First-principles data

formula & symmetry & case & method & remark & result \\
\hline
NpO₅Rb₄ & I4, tetragonal & - & r2SCAN+U & - & Bader volume averaged over Rb sites 26.2 Å3; Bader volume averaged over Np sites 16.2 Å3; Bader volume averaged over O sites 17.2 Å3 \\
Sb₈Te₃ & R3̄m, rhombohedral & - & r2SCAN+D4 & - & formation enthalpy -0.1 eV per atom \\
OPt₃SSe₃Te & Cm, monoclinic & - & r2SCAN+rVV10 & - & highest Γ-point phonon frequency of the simulation cell 441.9 cm^-1; mixing enthalpy with respect to Cm Pt₃TeS₂Se₃ and Cm Pt₃TeO₂Se₃ 19.32 meV per atom \\
MnNiSn(110) surface & F4̄3m, cubic & 6.1 Å film & LDA & doubtful: it includes the strain energy of another functional's geometry & surface energy σ 1.6 J/m2 \\
InRu₃Sc₂(100) surface & Cmmm, orthorhombic & 8.8 Å film & r2SCAN & - & density of states within about 0.2 eV of the Fermi energy 0.979 states/eV per atom \\
Ta₅Ti & P2₁/m, monoclinic & - & r2SCAN & - & worst-axis resistivity scaling figure of merit ρ0 × λ 8.21 ×10⁻¹⁶ Ω m² \\
Pb2Ge3C & Cm & at 2 GPa & rMS-RPBEl & - & density of states within about 0.2 eV of the Fermi energy 0.129 states/eV per atom \\
La2U2Se9 & Pmma & - & r2SCAN+rVV10 & - & L* 62; CIELAB red-green coordinate a* 5; CIE 1976 b* coordinate 0.00; C*ab 5 \\